Computed values

Task: estimate the r²SCAN+rVV10 result for Cu2Te3 in C2/m, no. 12.
Answer: unit cell volume (20 atoms) 510.8 Å³

Q: What does r2SCAN meta-GGA give for ZrSrO3 in R-3c, no. 167?
A: The unit cell volume (hexagonal axes) is 418.5 Å³, the number of formula units Z is 6 and the volume per atom is 13.95 Å³.

Task: estimate the r²SCAN+rVV10 result for Ag2CdO4C in Pmma, no. 51.
Answer: unit cell volume (16 atoms) 214.1 Å³ and volume per atom 13.38 Å³

Q: What does rev-vdW-DF2 give for InGe2Cl6F in P-6m2, no. 187?
A: The unit cell volume (Z = 1) is 264.8 Å³.

Q: What does PET-OMAD-S (machine-learned potential) give for Cs4CdBi2Cl12 in R-3m?
A: The unit cell volume (hexagonal axes, Z = 3) is 1827 Å³ and the volume per atom is 32.04 Å³.

Q: What does rVV10 give for Cu7Zn in Fm-3m, no. 225?
A: The unit cell volume is 394.4 Å³ and the number of formula units Z is 4.

Q: What does vdW-DF-cx give for Ta3KS6 in P-62m, no. 189?
A: The unit cell volume (10 atoms) is 232.7 Å³ and the volume per atom is 23.27 Å³.

Q: What does r²SCAN+U give for AlNiMg30O32 in P4/mmm, no. 123?
A: The unit cell volume (64 atoms) is 593.9 Å³ and the volume per atom is 9.280 Å³.

Task: estimate the r2SCAN meta-GGA result for H5As3O10 in P1, no. 1.
Answer: unit cell volume 208.4 Å³ and number of atoms in the cell 18

Task: estimate the DFT (PBEsol) result for B2 AlPt.
Answer: unit cell volume 28.78 Å³, number of formula units Z 1 and volume per atom 14.39 Å³

Task: estimate the PET-OMat-S (machine-learned potential) result for Ni2Co3Ru in P3m1, no. 156.
Answer: unit cell volume 68.80 Å³ and number of formula units Z 1

Task: estimate the PBE0 result for Cd2LaSbO6 in R3, no. 146.
Answer: unit cell volume (hexagonal axes) 405.3 Å³ and number of atoms in the cell 30

Q: What does r2SCAN meta-GGA give for PtPd2La6N in P21/c, no. 14?
A: The unit cell volume (20 atoms) is 552.0 Å³.

Q: What does BEEF-vdW give for Mo4W3Ta2 in P-3m1, no. 164?
A: The unit cell volume is 147.9 Å³ and the number of formula units Z is 1.

Task: estimate the DFT (PBEsol) result for CoCu2O3 in Pmmn, no. 59 (remark: doubtful).
Answer: unit cell volume (Z = 2) 121.3 Å³

Task: estimate the r2SCAN meta-GGA result for LaRhSiP in P4/nmm.
Answer: unit cell volume 160.1 Å³, number of formula units Z 2 and volume per atom 20.01 Å³

Q: What does r2SCAN meta-GGA give for Ga2ZnRh4Mg in P4/mmm, no. 123?
A: The unit cell volume (8 atoms) is 109.2 Å³.

Q: What does DFT (PBEsol) give for ZnCo4Ge3 in R3, no. 146?
A: The unit cell volume (hexagonal axes) is 284.6 Å³ and the number of atoms in the cell is 24.

Task: estimate the PET-MAD-S 1.6 (machine-learned potential) result for Cd4PbTe5 in I4/mmm, no. 139.
Answer: unit cell volume (Z = 2) 592.3 Å³

Task: estimate the r²SCAN+D3(BJ) result for TiNbCu2 in P4/mmm.
Answer: unit cell volume (Z = 1) 56.12 Å³

Task: estimate the r2SCAN meta-GGA result for Sn3NO4F3 in R3, no. 146 (remark: doubtful: two programs disagree under PBEsol).
Answer: unit cell volume (hexagonal axes) 576.2 Å³ and number of atoms in the cell 33

Q: What does rVV10 give for SbBN2 in Amm2, no. 38?
A: The unit cell volume (Z = 6) is 334.2 Å³ and the volume per atom is 13.93 Å³.

Q: What does DFT (PBEsol) give for NiPt2Pd3SiGe2 in Pm, no. 6?
A: The unit cell volume is 127.4 Å³ and the number of atoms in the cell is 9.

Q: What does r²SCAN+rVV10 give for TiCu3NaSe4 in P-43m, no. 215?
A: The unit cell volume (Z = 1) is 197.6 Å³.